compound, space group, functional, result
CuAu-ordered InGaSb2, No. 115, GGA-PBEsol, volume of the unit cell 126.2 Å³; number of formula units Z 1; volume per atom 31.56 Å³
Ge3SnSi2N8, No. 6, r2SCAN+D3(BJ), volume of the unit cell 171.6 Å³; number of atoms in the cell 14
MgRh2PtB, No. 123, AM05, volume of the unit cell 67.82 Å³; number of formula units Z 1
Mg8Zn2In, No. 12, r²SCAN, volume of the unit cell (Z = 2) 475.2 Å³; volume per atom 21.60 Å³
Sr3CaS2O2, No. 123, rSCAN, volume of the unit cell (8 atoms) 177.3 Å³
rhombohedral PbNb2O6, No. 160, HSE, volume of the unit cell (hexagonal axes) 1125 Å³; number of formula units Z 9; volume per atom 13.89 Å³
BaRhAg2, No. 166, r²SCAN, volume of the unit cell (hexagonal axes) 304.0 Å³; number of atoms in the cell 12
HfPtS2, No. 166, HSE, volume of the unit cell (hexagonal axes) 246.7 Å³; number of formula units Z 3; volume per atom 20.56 Å³
Y3Ga2Ge2, No. 12, HSEsol, volume of the unit cell (14 atoms) 301.2 Å³
Nb3Sb, No. 223, MS-B86bl, volume of the unit cell 145.9 Å³; number of formula units Z 2
Ni2OsO4, I41/amd, r2SCAN+U, volume of the unit cell (28 atoms) 287.6 Å³
YTaO4, No. 65, optB88-vdW, volume of the unit cell (Z = 2) 161.2 Å³